Calculated properties

W3BC in Cmcm
functional: r²SCAN
electrons per atom (filled shells, W 5d): 4.9
band centre from the Fermi level (filled shells, W 5d): -4.02 eV
electrons per atom (filled shells, B 2p): 2.6
band centre from the Fermi level (filled shells, B 2p): -4.72 eV
electrons per atom (filled shells, C 2p): 3.3
band centre from the Fermi level (filled shells, C 2p): -5.93 eV

TaNi15Ge4 in No. 123
functional: r²SCAN
electrons per atom (filled shells, Ge 4p): 3.1
band centre from the Fermi level (filled shells, Ge 4p): -5.08 eV

Li2Sr2AsP in No. 187
functional: r²SCAN
electrons per atom (filled shells, As 4s): 1.7
band centre from the valence band top (filled shells, As 4s): -9.46 eV
electrons per atom (filled shells, As 4p): 5.0
band centre from the valence band top (filled shells, As 4p): -1.34 eV
electrons per atom (filled shells, P 3p): 4.9
band centre from the valence band top (filled shells, P 3p): -1.42 eV

Pd9Ge2Bi in No. 123
functional: r²SCAN
electrons per atom (filled shells, Pd 4d): 9.3
band centre from the Fermi level (filled shells, Pd 4d): -3.11 eV
electrons per atom (filled shells, Ge 4s): 1.5
band centre from the Fermi level (filled shells, Ge 4s): -8.88 eV
electrons per atom (filled shells, Ge 4p): 2.5
band centre from the Fermi level (filled shells, Ge 4p): -4.72 eV